DFT results

At the r2SCAN meta-GGA level, CoNi₆Sn (No. 187) shows an interband contribution to ε_2 at 3 eV of 10 and an interband contribution to ε_2 at 5 eV of 6.6.

At the r2SCAN+rVV10 level, CaFeP (P4/nmm) shows an ε_1 at 633 nm of 8.8 and an ε″(633 nm) of 15.